DFT results

Compound & Space group & Theory & Magnetic moment per atom [Bohr magnetons per atom] \\
\hline
orthorhombic LuYMgS$_4$ & Imma & r2SCAN & 0.00 \\